r²SCAN run on Mg4Au5Hg2 [#139] finished: unit cell volume (Z = 2) = 408.3 Å³, volume per atom = 18.56 Å³
r²SCAN+rVV10 run on NaCuIn2Se4 [#82] finished: unit cell volume (Z = 2) = 430.4 Å³, volume per atom = 26.90 Å³